First-principles data

| Compound | Space group | Case | Functional | Remark | Result |
|---|---|---|---|---|---|
| yttrium sesquibromide (Y$_{2}$Br$_{3}$) | C2/m | - | r²SCAN+rVV10 | - | E$_{hull}$ 0.0 meV/atom; E$_{coh}$ 4.39 eV atom⁻¹; mass density 4.70 g/cm^3 |
| BaRh$_{2}$Sn | P6$_{3}$/mmc | (10-10) in-plane biaxial strain of -3% | DFT (PBEsol) | doubtful: the cell may not be fully relaxed | density of states within about 0.2 eV of the Fermi energy 0.580 states/eV per atom; mean in-plane stress (negative in compression) -3.251 GPa |
| PdCo$_{2}$PtGe$_{2}$ | Amm2 | 4.5 GPa | optB86b-vdW | - | calculated energy gap 0.0 eV |
| Si–Ba–O glass (32.2 at.% Si, 1.7 at.% Ba and 66.1 at.% O) | - | - | r²SCAN with HSE06's shift | a learned potential made the glass | calculated optical band gap (Tauc) 7.111 eV; real part of the refractive index at 633 nm 1.502 |
| Be$_{2}$Si$_{2}$P$_{3}$As | P1 | P1 configuration, 58% heteroatomic pairs | MGGAC | - | electron band mass 0.33 m_0 |
| magnesium boron nitride (Mg$_{3}$BN$_{3}$) | P4/mmm | (001) in-plane biaxial strain of +1% | mBJ | - | calculated energy gap 1.1 eV |
| Mg$_{2}$Pd$_{3}$Au | Cmmm | - | DFT (r2SCAN) | metallic, and in good metals electrons carry most of the heat | bulk/shear modulus ratio 2.66; longitudinal acoustic velocity 4.41 km/s; shear-wave speed c$_{s}$ 2.21 km/s; Debye-averaged speed of sound 2.47 km/s; Debye temp. 294 K; minimum lattice thermal conductivity 0.78 W m-1 K-1 |
| Na4SeS | P4/mmm | - | DFT (r2SCAN) | - | E$_{f}$ -1.3 eV atom⁻¹ |
| MAX-phase Zr$_{2}$InN | - | P dopant on a N site, substitution level 1/8 | hybrid DFT (HSE06) | - | ΔE$_{sub}$ 1.6 eV |
| Hf$_{2}$V$_{3}$Cr | R-3m | - | hybrid DFT (HSE06) | - | calculated energy gap 0.0 eV |
| MgF2 | Pbcn | Tm on Mg's site, in the growth that favours it most | r²SCAN with HSE06 band edges | further charges may be stable | charge-state +1 formation energy (E$_{F}$ at the VB maximum) -6.28 eV; charge-state -1 formation energy (E$_{F}$ at the VB maximum) 12.45 eV |
| TlNiAsBr$_{6}$ | P312 | - | r²SCAN+U+rVV10 | - | mean Bader charge on thallium atoms 0.72 e; mean Bader charge on nickel atoms 1.03 e; mean Bader charge on arsenic atoms 1.06 e; mean Bader charge on bromine atoms -0.47 e |